| Crystal | Symmetry | Case | Method | Remark | Result |
|---|---|---|---|---|---|
| Au2P3 | C2/m | holes | r2SCAN with spin–orbit coupling | The undoped crystal's own electrons and holes change the coefficient by 10 μV/K or more up to 10²⁰ per cm³ at 300 K, up to 10²⁰ at 600 K and up to 10²⁰ at 900 K, and the second set's often at heavier doping and lower temperature too. Those values hang on the overlap, and on giving electrons and holes the same relaxation time. r2SCAN can close a real gap. HSE06 gives these bands no gap | Seebeck coefficient S at T = 600 K and doping concentration 1e+18 cm⁻³ 13 μV K⁻¹; Seebeck coefficient S at T = 600 K and doping concentration 1e+19 cm⁻³ 18 μV K⁻¹; Seebeck coefficient S at T = 600 K and doping concentration 1e+20 cm⁻³ 55 μV K⁻¹; Seebeck coefficient S at T = 600 K and doping concentration 1e+21 cm⁻³ 46 μV K⁻¹ |
| Pt2CaSi4 | Pnma | - | r2SCAN | - | bare plasma frequency ωpl 1.92 eV; Fermi-surface rms average of vF 4.97 ×10⁵ m/s; ρ0 × λ 69.3 ×10⁻¹⁶ Ω m²; minimum plasma frequency 1.64 eV; largest principal value of ωp 2.13 eV; figure of merit ρλ along the optimal transport axis 59.9 ×10⁻¹⁶ Ω m² |
| GaAlPd2Mg6 | Pmm2 | uniaxial strain ε = +1% along [010] | HSE06 | - | calculated band-gap energy 0.00 eV |
| (1 0 0) Ag2KPSe4 surface | I-42m | 10.3-Å-thick slab | HISS | - | calculated band-gap energy 2.38 eV |
| post-aragonite barium carbonate | - | nitrogen-on-oxygen substitution (N_O), Wyckoff position 4e at (0.25, 0.55, 0.63) | r2SCAN with HSE06 band edges | - | zero-phonon transition energy for electron capture by the q = 0 defect 3.65 eV; relaxation energy for electron capture in charge state 0 1.28 eV; average phonon energy for electron capture in charge state 0 85 meV; classical barrier height Eb for radiationless electron capture at defect charge 0 1.09 eV; emission maximum assuming radiative electron capture by a center of charge 0 2.37 eV; PL band width W(300 K) for electron capture by the 0 state 0.81 eV |
| MoHfO4 | Cmmm | - | r2SCAN | - | calculated band-gap energy 0.00 eV |
| Fd-3m Fe3O4(100) on P63mc MoN(10-10) | - | - | r2SCAN+rVV10 | - | work of separation 2.01 J/m²; shortest distance across the interface 1.85 Å; contact potential -1.07 eV |
| MnMoSb | F-43m | - | r2SCAN | - | modulus of elasticity in shear 62.0 GPa; elastic modulus 164 GPa; Poisson's ratio ν 0.32; volumetric mass density 8.92 g cm⁻³; bulk modulus −V(∂P/∂V) 154 GPa |